* Zr3VCo8 (R3m, No. 160): r²SCAN average Bader volume of Zr 13.5 Å3, average Bader volume of V 12.1 Å3, average Bader volume of Co 13.6 Å3
* BaCu2Sb2 (I4/mmm, No. 139): r²SCAN average Bader volume of Ba 26.9 Å3, average Bader volume of Cu 16.6 Å3, average Bader volume of Sb 30.6 Å3
* AcCl3 (P63/m, No. 176): r2SCAN+rVV10 average Bader volume of Ac 22.7 Å3, average Bader volume of Cl 29.0 Å3
* Mg4Rh5In (P4/mmm, No. 123): r²SCAN average Bader volume of Mg 5.2 Å3, average Bader volume of Rh 23.2 Å3, average Bader volume of In 14.6 Å3
* CaMnO2 (Pmmn, No. 59): r2SCAN+U average Bader volume of Ca 11.0 Å3, average Bader volume of Mn 10.3 Å3, average Bader volume of O 13.9 Å3
* Y2Al2Ge (Cmcm, No. 63): r²SCAN average Bader volume of Y 17.5 Å3, average Bader volume of Al 20.3 Å3, average Bader volume of Ge 33.8 Å3
* HgScPuO6 (P-31c, No. 163): r²SCAN average Bader volume of Hg 18.4 Å3, average Bader volume of Sc 8.6 Å3, average Bader volume of Pu 13.1 Å3, average Bader volume of O 14.0 Å3
* CsYbGaTe3 (Cmcm, No. 63): r2SCAN+rVV10 average Bader volume of Cs 39.9 Å3, average Bader volume of Yb 17.5 Å3, average Bader volume of Ga 18.2 Å3, average Bader volume of Te 48.3 Å3
* CaPt2Al (Pmmn, No. 59): r²SCAN average Bader volume of Ca 13.9 Å3, average Bader volume of Pt 29.6 Å3, average Bader volume of Al 7.5 Å3
* Ca2Pd3ZnAs4 (P-4m2, No. 115): r²SCAN average Bader volume of Ca 14.2 Å3, average Bader volume of Pd 20.6 Å3, average Bader volume of Zn 14.4 Å3, average Bader volume of As 21.8 Å3
* RbI3 (Pnma, No. 62): r2SCAN+rVV10 average Bader volume of Rb 29.5 Å3, average Bader volume of I 47.3 Å3
* La3AuZn2 (P4/mmm, No. 123): r²SCAN average Bader volume of La 24.7 Å3, average Bader volume of Au 31.5 Å3, average Bader volume of Zn 26.9 Å3